First-principles data

[HSE] Nb₂NiAl₃ [#194], biaxially strained by +2.4% in the (101̄0) plane: calculated electronic band gap = 0.00 eV
[r²SCAN] FeIr3Zn2 [Cmmm]: Fe 3d contribution to N(E_F) in states per eV per Fe atom = 0.22, Ir 5d contribution to N(E_F) in states per eV per Ir atom = 0.38, Zn 3d contribution to N(E_F) in states per eV per Zn atom = 0.017
[r²SCAN] Cd₅(BO₃)₃F [#8]: ratio of bulk to shear moduli (K/G) = 3.64, longitudinal wave velocity = 5.12 km/s, transverse wave speed c_T = 2.30 km/s, average sound speed v_avg = 2.59 km/s, T_Debye = 337 K, theoretical minimum κ_L = 1.0 W/m·K
[r²SCAN] KSbF₄ [#59]: compression modulus = 20 GPa
[HSE] Ca₄NiO₆ [#167], chlorine dopant on an oxygen site (ClO) (remark: further charges may be stable): donor level (+1/0) above E_v = 1.17 eV, donor ionization energy (+1/0) = 1.87 eV
[HSE] LiSO₃F (lithium fluorosulfonate) [#12]: calculated direct band gap = 8.20 eV
[r²SCAN] TaPdPt₃ [#15]: ε_2 at 3 eV excluding the intraband (Drude) term = 25, ε_2 at 5 eV excluding the intraband (Drude) term = 9.4
[r²SCAN] Y₃In₃Al [#12]: average Bader volume of Y = 18.8 Å^3, average Bader volume of In = 35.0 Å^3, average Bader volume of Al = 21.4 Å^3
[r2SCAN with HSE06 band edges] Ga(IO₃)₃ (gallium iodate) [#173], tin dopant on a gallium site (SnGa), in equilibrium with the competing phases the host would decompose into (remark: further charges may be stable): E_form (E_F at midgap) = 1.09 eV
[r2SCAN+rVV10] Na₃In₃USe₈ [#166]: minimum indium–selenium bond distance d_min = 2.75 Å, minimum uranium–selenium bond distance d_min = 2.86 Å, minimum sodium–selenium bond distance d_min = 2.99 Å
[r²SCAN] Cs₂LiScCl₆ [#166]: E_g (r2SCAN, no SOC) = 4.28 eV
[PET-OMat-S (machine-learned potential)] ilmenite-type zinc metagermanate [#148], biaxially strained by -1.5% in the (112̄0) plane: elastic strain energy = 4.384 meV atom⁻¹, average in-plane stress (σ_xx + σ_yy)/2 (tensile > 0) = -4.615 GPa
[r²SCAN] LaNiAgGe2 [I-4m2]: compression modulus = 102 GPa
[HSE03] BaCaH₂O₂At₂ [#8]: polycrystalline longitudinal sound velocity = 2.438 km/s, v_t (polycrystal) = 1.118 km/s, θ_D^el = 126.7 K
[the Boltzmann equation for a metal (r2SCAN, scaled by Ziman's formula, with PBEsol's spin-orbit correction)] Ir₅Pt [#123]: electrical resistivity due to phonon scattering at 77 K in the Ziman approximation, using r2SCAN with any correction for spin-orbit interaction = 1.59 uOhm cm
[r2SCAN+U] K₂Ni₂(SO₄)₃ [#198]: rms atomic displacement of potassium per Cartesian direction at 0 K = 0.066 Å, rms atomic displacement of nickel per Cartesian direction at 0 K = 0.042 Å, rms atomic displacement of sulfur per Cartesian direction at 0 K = 0.041 Å, rms atomic displacement of oxygen per Cartesian direction at 0 K = 0.067 Å